| compound | symmetry | system | method | remark | result |
|---|---|---|---|---|---|
| Ti₅Mn₄Ag | P4/mmm | - | DFT-r2SCAN | - | average interband dielectric loss factor ε″ over the 800–2500 nm band 41 |
| Y₄IrGa₃ | Pmm2 | - | DFT-r2SCAN | - | elastic shear modulus 34.4 GPa; Young modulus 90.1 GPa; Poisson's ratio (μ) 0.31; density 6.77 g cm⁻³; bulk modulus −V(∂P/∂V) 78.7 GPa; universal anisotropy index (5G_V/GR + KV/KR − 6) 0.78 |
| HfTa₃C₄ | R3̄m | - | DFT-r2SCAN | - | density 14.00 g cm⁻³; energy relative to competing phases 2 meV/atom; cohesive energy 8.39 eV/atom; density of states at the Fermi energy 0.27 per eV per atom |
| Ti₂SiSb₃ | P4̄m2 | - | DFT-r2SCAN | - | free-carrier plasma energy without interband screening 2.92 eV; lowest of the three principal unscreened plasma energies 1.52 eV; energy of the lowest-lying plasmon 17.39 eV; solar-weighted absorptance of an optically thick sample 46 %; luminous transmittance T_lum for a 10 nm thin film 13 %; hyperbolic window width 0.00 eV |
| F4̄3m YPtSb(110)/R3̄m MgAl₂Se₄(0001) interface | - | - | r2SCAN+rVV10 with HSE06 band edges | - | valence band step from MgAl₂Se₄ to YPtSb 2.04 eV; conduction band step from MgAl₂Se₄ to YPtSb 0.723 eV |
| non-crystalline Te-Ge-Se (28 at.% Ge and 24 at.% Se, balance Te) | - | - | r2SCAN+rVV10 | a learned potential made the glass | harmonic heat capacity at 100 K 0.186 J/(g K); harmonic heat capacity at 150 K 0.214 J/(g K); harmonic heat capacity at 200 K 0.227 J/(g K); harmonic heat capacity at 250 K 0.234 J/(g K); harmonic heat capacity at room temperature 0.238 J/(g K); harmonic heat capacity at 400 K 0.242 J/(g K) |
| Rb₂EuF₆ | P3̄m1 | - | DFT-r2SCAN | - | distance to the convex hull 20 meV/atom; cohesive energy 4.10 eV/atom; density 4.49 g cm⁻³ |
| YScMgCo | P4mm | - | DFT-r2SCAN | - | elastic shear modulus 37.7 GPa; Young modulus 93.0 GPa; Poisson's ratio (μ) 0.23; density 4.14 g cm⁻³; bulk modulus −V(∂P/∂V) 57.3 GPa; universal anisotropy index (5G_V/GR + KV/KR − 6) 0.75 |
| Sr₁₂Ca₆Mg | R3̄ | - | DFT-r2SCAN | - | distance to the convex hull 50 meV/atom; cohesive energy 1.85 eV/atom; density 2.24 g cm⁻³ |
| Ba3SiO5 | I4/mcm | Bi substituting for Ba (10-fold site), 1 in 12 | DFT-PBEsol | - | computed E_LUMO − E_HOMO 0.601 eV |
| Ba₃Ga₂ZrO₈ | P3̄m1 | - | DFT-r2SCAN | - | Zr NQCC (absolute value) 11.4 MHz; highest-frequency Zr NQR line 3.41 MHz |
| YScZr2P4 | P2/m | - | DFT-r2SCAN | - | absorption cross section per unit volume of a small sphere in water from 400 to 700 nm 14 μm²/μm³; absorption cross section per unit volume of a small sphere in water from 700 to 1350 nm 13 μm²/μm³ |